Computed values

1. La$_{2}$AuZn$_{3}$ in Pmm2: DFT (r2SCAN) Fermi-level DOS projected onto La 5d orbitals (per eV per La atom) 1.37, Fermi-level DOS projected onto La 4f orbitals (per eV per La atom) 0.16, Fermi-level DOS projected onto Au 5d orbitals (per eV per Au atom) 0.059, Fermi-level DOS projected onto Zn 3d orbitals (per eV per Zn atom) 0.011
2. HfZr$_{2}$Pt in Imm2: DFT (r2SCAN) Fermi-level DOS projected onto Hf 5d orbitals (per eV per Hf atom) 1.08, Fermi-level DOS projected onto Zr 4d orbitals (per eV per Zr atom) 1.04, Fermi-level DOS projected onto Pt 5d orbitals (per eV per Pt atom) 0.23
3. Ag$_{2}$Zn in C2/m: DFT (r2SCAN) Fermi-level DOS projected onto Ag 4d orbitals (per eV per Ag atom) 0.039, Fermi-level DOS projected onto Zn 3d orbitals (per eV per Zn atom) 0.005
4. In$_{3}$Sn in Fm$\bar{3}$m: DFT (r2SCAN) Fermi-level DOS projected onto In 5s orbitals (per eV per In atom) 0.11, Fermi-level DOS projected onto In 5p orbitals (per eV per In atom) 0.30, Fermi-level DOS projected onto Sn 5s orbitals (per eV per Sn atom) 0.084, Fermi-level DOS projected onto Sn 5p orbitals (per eV per Sn atom) 0.36